Calculated properties

Task: estimate the r2SCAN+U+rVV10 result for rhombohedral Co2Cs3Cl8 [R-3m, No. 166].
Answer: energy above hull 46 meV/atom, states at Fermi level 0.64 per eV per atom, unenhanced Sommerfeld coefficient 19.5 mJ/(mol K²) and density 3.24 g/cm³

Q: What does r2SCAN give for rhombohedral Au2YSb [R3m, No. 160]?
A: The energy above hull is 98 meV/atom, the cohesive energy is 4.06 eV/atom, the states at Fermi level is 0.20 per eV per atom, the unenhanced Sommerfeld coefficient is 1.84 mJ/(mol K²), the density is 10.38 g/cm³ and the formation energy with spin-orbit coupling is -0.686 eV/atom.

Task: estimate the r2SCAN result for tetragonal ZnRu5W2B2 [P4/mbm, No. 127].
Answer: energy above hull 0.0 meV/atom, cohesive energy 6.37 eV/atom, states at Fermi level 0.33 per eV per atom, unenhanced Sommerfeld coefficient 7.7 mJ/(mol K²), density 12.91 g/cm³ and formation energy with spin-orbit coupling -0.238 eV/atom

Task: estimate the r2SCAN result for monoclinic Ga2Ni4La2Sr [C2/m, No. 12].
Answer: energy above hull 32 meV/atom, cohesive energy 4.19 eV/atom, states at Fermi level 0.61 per eV per atom, unenhanced Sommerfeld coefficient 12.87 mJ/(mol K²) and density 6.87 g/cm³

Q: What does r2SCAN give for tetragonal IrRhFeV [I-4m2, No. 119]?
A: The energy above hull is 47 meV/atom, the cohesive energy is 5.85 eV/atom, the states at Fermi level is 0.73 per eV per atom, the unenhanced Sommerfeld coefficient is 6.88 mJ/(mol K²), the density is 12.48 g/cm³ and the formation energy with spin-orbit coupling is -0.375 eV/atom.

Task: estimate the r2SCAN result for hexagonal MnNbGe [P-62m, No. 189].
Answer: energy above hull 0.0 meV/atom, cohesive energy 4.95 eV/atom, states at Fermi level 0.57 per eV per atom, unenhanced Sommerfeld coefficient 3.99 mJ/(mol K²) and density 7.93 g/cm³

Task: estimate the r2SCAN result for orthorhombic InSr2Si [Amm2, No. 38].
Answer: energy above hull 21 meV/atom, cohesive energy 3.20 eV/atom, states at Fermi level 0.30 per eV per atom, unenhanced Sommerfeld coefficient 2.80 mJ/(mol K²) and density 4.12 g/cm³

Q: What does r2SCAN+rVV10 give for tetragonal PdCu2SiTe4 [I-42m, No. 121]?
A: The energy above hull is 111 meV/atom, the cohesive energy is 3.54 eV/atom, the states at Fermi level is 0.53 per eV per atom, the unenhanced Sommerfeld coefficient is 10.00 mJ/(mol K²), the density is 6.22 g/cm³ and the formation energy with spin-orbit coupling is -0.093 eV/atom.

Task: estimate the r2SCAN result for tetragonal ZnAu7Ba2 [P-4m2, No. 115].
Answer: energy above hull 71 meV/atom, cohesive energy 3.47 eV/atom, states at Fermi level 0.32 per eV per atom, unenhanced Sommerfeld coefficient 7.5 mJ/(mol K²), density 11.79 g/cm³ and formation energy with spin-orbit coupling -0.510 eV/atom

Task: estimate the r2SCAN result for Cr2Ru5 [C2/c].
Answer: energy above hull 67 meV/atom, cohesive energy 5.43 eV/atom, states at Fermi level 0.93 per eV per atom, unenhanced Sommerfeld coefficient 15.40 mJ/(mol K²) and density 10.84 g/cm³

Q: What does r2SCAN give for monoclinic AlNi [C2/m, No. 12]?
A: The energy above hull is 86 meV/atom, the cohesive energy is 4.71 eV/atom, the states at Fermi level is 0.36 per eV per atom, the unenhanced Sommerfeld coefficient is 1.70 mJ/(mol K²) and the density is 5.96 g/cm³.
As measured, AlNi (B2, Pm-3m) has a density of 5.96 g/cm³.

Q: What does r2SCAN give for rhombohedral Sn2Pt7Sr3 [R-3m, No. 166]?
A: The energy above hull is 73 meV/atom, the cohesive energy is 5.10 eV/atom, the states at Fermi level is 0.34 per eV per atom, the unenhanced Sommerfeld coefficient is 9.6 mJ/(mol K²), the density is 12.54 g/cm³ and the formation energy with spin-orbit coupling is -0.763 eV/atom.